Simulation summary

We ran HSE06 hybrid DFT on GaAgRb2F6 (Fm-3m) and found that its formation energy is -2.57 eV atom⁻¹.
We ran r2SCAN+rVV10 on Pt4SiBi2 (P4/nmm) and found that its formation energy is -0.42 eV atom⁻¹.
We ran r2SCAN meta-GGA on CaB2C6 (P6/mmm) and found that its formation energy is -0.22 eV atom⁻¹.
We ran r2SCAN meta-GGA on La2Ni15Rh2 (R-3m) and found that its formation energy is -0.14 eV atom⁻¹.
We ran r2SCAN+rVV10 on Ca3SbBr6 (P-3m1) and found that its formation energy is -2.06 eV atom⁻¹.
We ran r2SCAN+rVV10 on SnInTe (R-3m) and found that its formation energy is -0.28 eV atom⁻¹.
When Sr3GeO5 (P-43m) is calculated with HSE06 hybrid DFT, the formation energy is -2.56 eV atom⁻¹.
We ran GGA-PBE on MgSnN2 (magnesium tin nitride) (R-3m) and found that its formation energy is -0.23 eV atom⁻¹.